[r2SCAN meta-GGA] Ta6Nb5 [No. 12]: E_form = 0.00 eV per atom
[r2SCAN+rVV10] NaCu2PaCl8 [P-1]: energy above the hull (EAH) = 32 meV/atom, E_coh per atom = 3.87 eV per atom, mass per unit volume = 3.64 g/cm3, ΔHf (incl. SOC) = -1.643 eV per atom
[PET-MAD-S 1.6 (machine-learned potential)] V4Ta [No. 166]: average volume per atom = 14.6 Å3/atom
[r2SCAN+rVV10] ZrS3 [No. 11]: elastic stiffness C46 = 0.8 GPa